Formula & Space group & Method & Result \\
\hline
TaTeS & P21/m & r2SCAN+rVV10 & energy above hull 59 meV/atom; cohesive energy 5.43 eV/atom; states at Fermi level 0.41 per eV per atom; unenhanced Sommerfeld coefficient 2.91 mJ/(mol K²); density 8.08 g/cm³; formation energy with spin-orbit coupling -0.792 eV/atom \\
molybdenum iron boride (Mo2FeB2) & P4/mbm & r2SCAN meta-GGA & isochoric heat capacity (50 K) 8.0 J/(mol K); isochoric heat capacity (100 K) 36.0 J/(mol K); isochoric heat capacity (200 K) 75.5 J/(mol K); isochoric heat capacity (298 K) 96.0 J/(mol K); isochoric heat capacity (600 K) 116.0 J/(mol K); isochoric heat capacity (1000 K) 121.5 J/(mol K) \\
lanthanum magnesium manganese nitride (LaMg2MnN4) & Pmn21 & r2SCAN meta-GGA & vibrational entropy (50 K) 12.0 J/(mol K); vibrational entropy (100 K) 37.6 J/(mol K); vibrational entropy (200 K) 96.0 J/(mol K); vibrational entropy (298 K) 149.6 J/(mol K); vibrational entropy (600 K) 267.2 J/(mol K); vibrational entropy (1000 K) 364.0 J/(mol K) \\
ordered Al0.25In0.75N & P-43m & r2SCAN meta-GGA & mean linear thermal expansion coefficient at 300 K 3.652 10⁻⁶/K; mean Grüneisen parameter at 300 K 0.792; heat capacity at constant pressure at 300 K 36.94 J/(mol K); entropy at 298.15 K 38.22 J/(mol K) \\
Mg2MnSnO6 & R3 & r2SCAN+U & isochoric heat capacity (50 K) 11 J/(mol K); isochoric heat capacity (100 K) 50 J/(mol K); isochoric heat capacity (200 K) 134 J/(mol K); isochoric heat capacity (298 K) 181 J/(mol K); isochoric heat capacity (600 K) 229 J/(mol K); isochoric heat capacity (1000 K) 242 J/(mol K) \\
ScMgZr2C & P4/mmm & r2SCAN meta-GGA & energy above hull 61 meV/atom; cohesive energy 5.35 eV/atom; states at Fermi level 0.46 per eV per atom; unenhanced Sommerfeld coefficient 5.45 mJ/(mol K²); density 4.51 g/cm³ \\
Sr2SnSe3F2 & Pnma & r2SCAN meta-GGA & isochoric heat capacity (50 K) 70.4 J/(mol K); isochoric heat capacity (100 K) 134.4 J/(mol K); isochoric heat capacity (200 K) 177.6 J/(mol K); isochoric heat capacity (298 K) 188.8 J/(mol K); isochoric heat capacity (600 K) 196.8 J/(mol K); isochoric heat capacity (1000 K) 198.4 J/(mol K) \\
SrCaAu4Zn2 & R-3m & r2SCAN meta-GGA & energy above hull 46 meV/atom; cohesive energy 3.16 eV/atom; states at Fermi level 0.40 per eV per atom; unenhanced Sommerfeld coefficient 7.52 mJ/(mol K²); density 9.73 g/cm³; formation energy with spin-orbit coupling -0.604 eV/atom \\